Calculated properties

When a sulfur vacancy (V_S) in neodymium copper sulfide (NdCuS2) (P21/c) (Wyckoff 4e, x = 0.41, y = 0.12, z = 0.72) is calculated with r2SCAN with HSE06 band edges, the zero phonon line (hole capture at charge +1) is 1.19 eV, the relaxation energy (hole capture at charge +1) is 0.48 eV, the mean phonon energy (hole capture at charge +1) is 20 meV, the lower bound on the Huang Rhys factor (hole capture at charge +1) is 24.5, the classical barrier to nonradiative capture (hole capture at charge +1) is 0.26 eV and the emission peak if radiative (hole capture at charge +1) is 0.71 eV.
We ran r2SCAN with HSE06 band edges on germanium on the arsenic site (Ge_As) in MgGeAs2 (magnesium germanium arsenide) (I-42d) and found that its zero phonon line (electron capture at charge 0) is 0.88 eV, its relaxation energy (electron capture at charge 0) is 0.23 eV, its mean phonon energy (electron capture at charge 0) is 27 meV, its lower bound on the Huang Rhys factor (electron capture at charge 0) is 8.5, its classical barrier to nonradiative capture (electron capture at charge 0) is 0.45 eV and its emission peak if radiative (electron capture at charge 0) is 0.65 eV.
We ran r2SCAN+rVV10 with HSE06 band edges on a tellurium vacancy (V_Te) in magnesium cadmium telluride (MgCd3Te4) (P-43m) (remark: further charges may be stable) and found that its zero phonon line (hole capture at charge +1) is 1.46 eV, its mean phonon energy (hole capture at charge +1) is 8 meV and its classical barrier to nonradiative capture (hole capture at charge +1) is 0.03 eV.
When O vacancy in wurtzite BeO (P63mc) is calculated with HSE (remark: further charges may be stable), the zero phonon line (electron capture at charge +1) is 5.48 eV, the relaxation energy (electron capture at charge +1) is 1.91 eV, the mean phonon energy (electron capture at charge +1) is 90 meV, the lower bound on the Huang Rhys factor (electron capture at charge +1) is 21.3, the classical barrier to nonradiative capture (electron capture at charge +1) is 1.66 eV and the emission peak if radiative (electron capture at charge +1) is 3.56 eV.
We ran r2SCAN with HSE06 band edges on Te on Sc's site in Sc6TeO12 (R-3) (remark: further charges may be stable) and found that its zero phonon line (electron capture at charge +3) is 3.13 eV, its relaxation energy (electron capture at charge +3) is 1.34 eV, its mean phonon energy (electron capture at charge +3) is 70 meV, its lower bound on the Huang Rhys factor (electron capture at charge +3) is 19.3 and its emission peak if radiative (electron capture at charge +3) is 1.79 eV.
We ran r2SCAN with HSE06 band edges on Sb on Ge's site in alpha-cristobalite GeO2 (P41212) and found that its zero phonon line (hole capture at charge 0) is 3.59 eV, its relaxation energy (hole capture at charge 0) is 1.35 eV, its mean phonon energy (hole capture at charge 0) is 64 meV, its lower bound on the Huang Rhys factor (hole capture at charge 0) is 21.1, its classical barrier to nonradiative capture (hole capture at charge 0) is 0.94 eV and its emission peak if radiative (hole capture at charge 0) is 2.24 eV.
When vanadium on the gallium site in GaVO4 (gallium vanadate) (Cmcm) is calculated with r2SCAN with HSE06 band edges, the zero phonon line (hole capture at charge 0) is 2.45 eV, the relaxation energy (hole capture at charge 0) is 0.56 eV, the mean phonon energy (hole capture at charge 0) is 96 meV and the emission peak if radiative (hole capture at charge 0) is 1.89 eV.
When hydrogen in an interstitial position (H_i) in CdZnGe2P4 (I-4) is calculated with r2SCAN with HSE06 band edges, the zero phonon line (hole capture at charge -1) is 0.94 eV, the relaxation energy (hole capture at charge -1) is 0.26 eV, the mean phonon energy (hole capture at charge -1) is 34 meV, the lower bound on the Huang Rhys factor (hole capture at charge -1) is 7.7, the classical barrier to nonradiative capture (hole capture at charge -1) is 0.44 eV and the emission peak if radiative (hole capture at charge -1) is 0.68 eV.
When a selenium vacancy (V_Se) in Hf2N2Se (P63/mmc) is calculated with r2SCAN with HSE06 band edges (remark: further charges may be stable), the zero phonon line (hole capture at charge +1) is 1.08 eV, the relaxation energy (hole capture at charge +1) is 0.36 eV, the mean phonon energy (hole capture at charge +1) is 49 meV, the lower bound on the Huang Rhys factor (hole capture at charge +1) is 7.4, the classical barrier to nonradiative capture (hole capture at charge +1) is 0.35 eV and the emission peak if radiative (hole capture at charge +1) is 0.72 eV.
We ran r2SCAN+rVV10 with HSE06 band edges on an antimony interstitial (Sb_i) in zincblende indium(III) antimonide and found that its zero phonon line (hole capture at charge 0) is 0.19 eV and its relaxation energy (hole capture at charge 0) is 0.06 eV.
When an iron dopant on an indium site (Fe_In) in zincblende indium(III) phosphide is calculated with DD-RSH-CAM, the zero phonon line (electron capture at charge 0) is 0.92 eV, the relaxation energy (electron capture at charge 0) is 0.35 eV, the mean phonon energy (electron capture at charge 0) is 24 meV, the lower bound on the Huang Rhys factor (electron capture at charge 0) is 14.6, the classical barrier to nonradiative capture (electron capture at charge 0) is 0.23 eV and the emission peak if radiative (electron capture at charge 0) is 0.57 eV.
We ran r2SCAN+rVV10 with HSE06 band edges on a chlorine dopant on a selenium site (Cl_Se) in gallium selenide (Ga7Se10) (R32) (Wyckoff position 9d at (0.59, 0, 0)) (remark: further charges may be stable) and found that its zero phonon line (hole capture at charge -1) is 1.71 eV, its relaxation energy (hole capture at charge -1) is 0.68 eV, its mean phonon energy (hole capture at charge -1) is 17 meV, its lower bound on the Huang Rhys factor (hole capture at charge -1) is 39.6, its classical barrier to nonradiative capture (hole capture at charge -1) is 0.39 eV and its emission peak if radiative (hole capture at charge -1) is 1.03 eV.
We ran r2SCAN with HSE06 band edges on interstitial S in TbSF (P4/nmm) and found that its zero phonon line (electron capture at charge +1) is 1.44 eV, its relaxation energy (electron capture at charge +1) is 0.49 eV, its mean phonon energy (electron capture at charge +1) is 34 meV, its lower bound on the Huang Rhys factor (electron capture at charge +1) is 14.6, its classical barrier to nonradiative capture (electron capture at charge +1) is 0.46 eV and its emission peak if radiative (electron capture at charge +1) is 0.95 eV.
When Bi on S's site in BiScS3 (P21/m) (site 2e at 0.73 0.25 0.97) is calculated with r2SCAN+rVV10 with HSE06 band edges (remark: further charges may be stable), the zero phonon line (electron capture at charge 0) is 0.97 eV, the relaxation energy (electron capture at charge 0) is 0.34 eV, the mean phonon energy (electron capture at charge 0) is 27 meV, the lower bound on the Huang Rhys factor (electron capture at charge 0) is 12.6, the classical barrier to nonradiative capture (electron capture at charge 0) is 0.30 eV and the emission peak if radiative (electron capture at charge 0) is 0.63 eV.
When a sulfur interstitial (S_i) in CuAu-ordered copper aluminum sulfide is calculated with r2SCAN with HSE06 band edges (remark: further charges may be stable), the zero phonon line (hole capture at charge -2) is 1.97 eV.
We ran r2SCAN with HSE06 band edges on a sulfur vacancy (V_S) in rubidium silver sulfide (Rb2Ag4S3) (C2/m) (Wyckoff site 4i, x = 0.03, y = 0, z = 0.77) (remark: further charges may be stable) and found that its zero phonon line (electron capture at charge +2) is 0.52 eV, its relaxation energy (electron capture at charge +2) is 0.72 eV, its mean phonon energy (electron capture at charge +2) is 12 meV, its lower bound on the Huang Rhys factor (electron capture at charge +2) is 58.3 and its classical barrier to nonradiative capture (electron capture at charge +2) is 0.01 eV.
When a lead dopant on a bismuth site (Pb_Bi) in tetragonal scheelite bismuth orthovanadate is calculated with r2SCAN with HSE06 band edges, the zero phonon line (electron capture at charge 0) is 2.50 eV, the relaxation energy (electron capture at charge 0) is 0.57 eV, the mean phonon energy (electron capture at charge 0) is 66 meV, the lower bound on the Huang Rhys factor (electron capture at charge 0) is 8.6, the classical barrier to nonradiative capture (electron capture at charge 0) is 1.65 eV and the emission peak if radiative (electron capture at charge 0) is 1.93 eV.
We ran DD-RSH-CAM on interstitial Al in zinc-blende AlP (F-43m) and found that its zero phonon line (hole capture at charge +2) is 0.98 eV, its relaxation energy (hole capture at charge +2) is 0.15 eV, its emission peak if radiative (hole capture at charge +2) is 0.82 eV and its emission width at 300 K (hole capture at charge +2) is 0.21 eV.
We ran r2SCAN with HSE06 band edges on a praseodymium dopant on a barium site (Pr_Ba) in double perovskite barium magnesium tungstate (Fm-3m) (remark: further charges may be stable) and found that its zero phonon line (hole capture at charge 0) is 3.60 eV, its relaxation energy (hole capture at charge 0) is 0.95 eV, its mean phonon energy (hole capture at charge 0) is 75 meV, its lower bound on the Huang Rhys factor (hole capture at charge 0) is 12.7, its classical barrier to nonradiative capture (hole capture at charge 0) is 1.86 eV and its emission peak if radiative (hole capture at charge 0) is 2.65 eV.
When a sulfur vacancy (V_S) in WMoSe2S2 (P-6m2) is calculated with r2SCAN+rVV10 with HSE06 band edges (remark: further charges may be stable), the zero phonon line (hole capture at charge -1) is 1.01 eV, the relaxation energy (hole capture at charge -1) is 0.11 eV, the mean phonon energy (hole capture at charge -1) is 22 meV, the lower bound on the Huang Rhys factor (hole capture at charge -1) is 4.8, the classical barrier to nonradiative capture (hole capture at charge -1) is 1.89 eV and the emission peak if radiative (hole capture at charge -1) is 0.90 eV.
When a zirconium dopant on a lanthanum site (Zr_La) in LaPS4 (I41/acd) (Wyckoff site 8a, x = 0, y = 0.25, z = 0.38) is calculated with r2SCAN+rVV10 with HSE06 band edges, the zero phonon line (hole capture at charge 0) is 2.41 eV, the relaxation energy (hole capture at charge 0) is 0.51 eV, the mean phonon energy (hole capture at charge 0) is 24 meV, the lower bound on the Huang Rhys factor (hole capture at charge 0) is 21.2, the classical barrier to nonradiative capture (hole capture at charge 0) is 1.73 eV and the emission peak if radiative (hole capture at charge 0) is 1.89 eV.
When a fluorine dopant on a selenium site (F_Se) in copper beryllium gallium selenide (CuBeGaSe3) (Cm) (Wyckoff site 2a, x = 0.49, y = 0, z = 0.73) is calculated with r2SCAN with HSE06 band edges (remark: further charges may be stable), the zero phonon line (electron capture at charge +1) is 1.03 eV, the relaxation energy (electron capture at charge +1) is 0.94 eV, the mean phonon energy (electron capture at charge +1) is 26 meV, the lower bound on the Huang Rhys factor (electron capture at charge +1) is 35.3 and the classical barrier to nonradiative capture (electron capture at charge +1) is 0.00 eV.
We ran r2SCAN with HSE06 band edges on a fluorine dopant on a sulfur site (F_S) in RbBS3 (P21/c) (Wyckoff 4e, x = 0.06, y = 0.7, z = 0.87) (remark: further charges may be stable) and found that its zero phonon line (electron capture at charge +1) is 2.09 eV and its classical barrier to nonradiative capture (electron capture at charge +1) is 0.05 eV.
When C on Sb's site in Ba5Sb4 (Cmce) (site 8f at 0 0.11 0.61) is calculated with r2SCAN+rVV10 with HSE06 band edges, the zero phonon line (hole capture at charge -1) is 0.45 eV, the relaxation energy (hole capture at charge -1) is 0.21 eV, the mean phonon energy (hole capture at charge -1) is 25 meV, the lower bound on the Huang Rhys factor (hole capture at charge -1) is 8.2 and the classical barrier to nonradiative capture (hole capture at charge -1) is 0.07 eV.
We ran r2SCAN+rVV10 with HSE06 band edges on Mg on Cu's site in Rb2CuTaSe4 (Fddd) and found that its zero phonon line (hole capture at charge 0) is 1.98 eV, its relaxation energy (hole capture at charge 0) is 0.20 eV, its mean phonon energy (hole capture at charge 0) is 22 meV, its lower bound on the Huang Rhys factor (hole capture at charge 0) is 8.9, its classical barrier to nonradiative capture (hole capture at charge 0) is 4.04 eV and its emission peak if radiative (hole capture at charge 0) is 1.78 eV.
When O vacancy in Sr2RhSbO6 (P21/c) (site 4e at 0.25 0.72 0.46) is calculated with r2SCAN with HSE06 band edges (remark: further charges may be stable), the zero phonon line (hole capture at charge -1) is 1.72 eV, the relaxation energy (hole capture at charge -1) is 0.26 eV, the mean phonon energy (hole capture at charge -1) is 57 meV, the lower bound on the Huang Rhys factor (hole capture at charge -1) is 4.7, the classical barrier to nonradiative capture (hole capture at charge -1) is 2.01 eV and the emission peak if radiative (hole capture at charge -1) is 1.46 eV.
We ran r2SCAN with HSE06 band edges on a cerium dopant on a terbium site (Ce_Tb) in Tb3WO6(BO3) (P63) (remark: further charges may be stable) and found that its zero phonon line (hole capture at charge 0) is 3.01 eV, its mean phonon energy (hole capture at charge 0) is 71 meV and its emission peak if radiative (hole capture at charge 0) is 2.28 eV.
We ran DD-RSH-CAM on O vacancy in tetragonal PbTiO3 (P4mm) (site 1b at 0.5 0.5 0.84) (remark: further charges may be stable) and found that its zero phonon line (hole capture at charge +1) is 2.20 eV, its relaxation energy (hole capture at charge +1) is 1.22 eV, its mean phonon energy (hole capture at charge +1) is 86 meV and its lower bound on the Huang Rhys factor (hole capture at charge +1) is 14.1.
We ran r2SCAN with HSE06 band edges on a carbon dopant on a nitrogen site (C_N) in Zn2GeSiN4 (I-4) and found that its zero phonon line (electron capture at charge 0) is 2.19 eV, its relaxation energy (electron capture at charge 0) is 0.54 eV, its mean phonon energy (electron capture at charge 0) is 71 meV, its lower bound on the Huang Rhys factor (electron capture at charge 0) is 7.6, its classical barrier to nonradiative capture (electron capture at charge 0) is 1.27 eV and its emission peak if radiative (electron capture at charge 0) is 1.65 eV.
When a tellurium dopant on an arsenic site (Te_As) in calcium arsenide (Ca4As3) (Pbam) (Wyckoff position 4g (0.14, 0.86, 0)) is calculated with r2SCAN+rVV10 with HSE06 band edges (remark: further charges may be stable), the zero phonon line (hole capture at charge 0) is 0.86 eV, the relaxation energy (hole capture at charge 0) is 0.52 eV, the mean phonon energy (hole capture at charge 0) is 22 meV, the lower bound on the Huang Rhys factor (hole capture at charge 0) is 23.4 and the classical barrier to nonradiative capture (hole capture at charge 0) is 0.05 eV.
When interstitial H in Rb2PtCl6 (Fm-3m) is calculated with r2SCAN+rVV10 with HSE06 band edges, the zero phonon line (hole capture at charge 0) is 1.36 eV, the relaxation energy (hole capture at charge 0) is 0.74 eV, the mean phonon energy (hole capture at charge 0) is 47 meV, the classical barrier to nonradiative capture (hole capture at charge 0) is 0.13 eV, the emission peak if radiative (hole capture at charge 0) is 0.62 eV and the emission width at 300 K (hole capture at charge 0) is 0.52 eV.
We ran r2SCAN+rVV10 with HSE06 band edges on a sulfur vacancy (V_S) in GeS2 (germanium(IV) sulfide) (P42/nmc) and found that its zero phonon line (hole capture at charge -1) is 1.57 eV, its relaxation energy (hole capture at charge -1) is 0.32 eV, its mean phonon energy (hole capture at charge -1) is 34 meV, its lower bound on the Huang Rhys factor (hole capture at charge -1) is 9.5, its classical barrier to nonradiative capture (hole capture at charge -1) is 1.22 eV and its emission peak if radiative (hole capture at charge -1) is 1.25 eV.